{"formula": "MgCdTe2", "sg": "Pmc21, #26", "case": "antisite Te on the Cd sublattice", "xc": "r²SCAN+rVV10 with HSE06 band edges", "transition level ε(+/2+) measured from the VBM [eV]": 0.29, "transition level ε(+/2+) measured down from the CBM [eV]": 2.13, "transition level ε(0/+) measured from the VBM [eV]": 0.60, "transition level ε(0/+) measured down from the CBM [eV]": 1.81, "transition level ε(2−/0) measured from the VBM [eV]": 1.58, "transition level ε(2−/0) measured down from the CBM [eV]": 0.83}
{"formula": "hcp lutetium", "xc": "DFT (r2SCAN)", "average Bader volume per Lu atom [Å^3]": 29.0}
{"formula": "Mg2HgZn2Se5", "sg": "I-4m2", "xc": "DFT (r2SCAN)", "powder d_eff [pm/V]": 21.6, "maximum second-order NLO coefficient d for co-polarized fundamental and SH waves [pm/V]": 29.5, "Miller δ [pm/V]": 0.169}
{"formula": "CuAlW2O8", "sg": "P-3m1, #164", "xc": "hybrid DFT (HSE06)", "computed direct band gap [eV]": 3.872, "median optical transition energy E_med [eV]": 9.975}
{"formula": "In7Te10", "sg": "R32, #155", "case": "electron carriers", "xc": "r²SCAN + spin-orbit coupling", "remark": "The undoped crystal's own electrons and holes change the coefficient by 10 μV/K or more up to 10¹⁸ per cm³ at 900 K, and the second set's often at heavier doping and lower temperature too. Those values hang on the gap, and on giving electrons and holes the same relaxation time. r2SCAN usually makes a gap too narrow. In the DFT code and without spin-orbit coupling, HSE06 gives these bands a gap of 1.72 eV", "maximum PF/τ at 300 K [×10¹⁰ W/(m K² s)]": 11, "maximum PF/τ at 600 K [×10¹⁰ W/(m K² s)]": 14, "maximum PF/τ at 900 K [×10¹⁰ W/(m K² s)]": 14}
{"formula": "amorphous Y37Hf33Zr30 oxide", "xc": "r²SCAN+rVV10", "remark": "a learned potential made the glass; this method failed its lab check; its conductivities tend to be low", "AF thermal conductivity at 600 K [W m-1 K-1]": 1.03}
{"formula": "Zn8SeTe7", "sg": "Pmm2, #25", "case": "[100]–[001] shear strain: +2.4%", "xc": "BEEF-vdW", "strong-absorption edge at α = 10 × 10⁴ cm⁻¹ [eV]": 2.408, "reflectance (589 nm) [%]": 30.68, "real refractive index (589 nm)": 3.462, "real refractive index (193 nm)": 1.474}
{"formula": "Na6(PO4)2·H2O(001)", "sg": "C2/c, #15", "case": "O-terminated, with Na beneath", "xc": "DFT (r2SCAN)", "surface energy per unit area [J/m2]": 0.52}
{"formula": "C11H18Cl3N2NbO2", "sg": "P-1, #2", "xc": "r²SCAN+rVV10", "V_zz at the Nb nucleus [×10²¹ V/m²]": -14.9, "(V_xx − V_yy)/V_zz at the Nb site": 0.31, "magnitude of the Nb quadrupole coupling constant [MHz]": 115, "highest Nb NQR frequency [MHz]": 19.0}
{"formula": "Ir2AuSi4", "sg": "R-3m, #166", "xc": "DFT (r2SCAN)", "iridium 5d density of states at the Fermi energy per eV per iridium atom": 0.29, "gold 5d density of states at the Fermi energy per eV per gold atom": 0.10, "silicon 3p density of states at the Fermi energy per eV per silicon atom": 0.32}
{"formula": "Tl2MnCl5", "sg": "Cm, #8", "xc": "r²SCAN+U+rVV10", "Mn magnetic moment [μB]": 3.71}
{"formula": "Rh2Al5", "sg": "P63/mmc", "xc": "DFT (r2SCAN)", "a-axis plasma energy [eV]": 2.7, "plasma frequency ω_p along c [eV]": 2.1}
{"formula": "Pd5Bi2Se2", "sg": "C2/m", "xc": "DFT (r2SCAN)", "bare conduction-electron plasma energy E_p [eV]": 3.44, "lowest of the three principal unscreened plasma energies [eV]": 2.22, "ħω of the lowest plasmon [eV]": 10.85, "plasmonic quality factor −ε_1/ε_2 at 633 nm": 0.19, "opaque-surface solar absorptance α_sol [%]": 41, "luminous transmittance of a 10 nm thick film [%]": 26}
{"formula": "C10H12Cl2AuN4O2", "sg": "P-1, #2", "xc": "DFT (PBEsol)", "remark": "doubtful: a missing or small moment may come from starting with too little spin, or none", "near-Fermi-level density of states (DOS, window half-width ≈ 0.4 eV) [states/eV per atom]": 0.089}
{"formula": "Sr2Zn3Ga", "sg": "Cm, #8", "xc": "DFT (r2SCAN)", "plasma energy ħω_p [eV]": 3.51, "r.m.s. Fermi speed [×10⁵ m/s]": 5.03, "bulk resistivity × electron mean free path [×10⁻¹⁶ Ω m²]": 23.1, "minimum plasma frequency [eV]": 2.79, "ω_p,max [eV]": 4.03, "resistivity × MFP along the best axis [×10⁻¹⁶ Ω m²]": 17.6}
{"formula": "RbSrCrF6", "sg": "Imma, #74", "xc": "r²SCAN+U", "electron effective mass along [100] [m_0]": 0.83, "c-axis electron effective mass [m_0]": 12, "electron effective mass along [010] [m_0]": 19}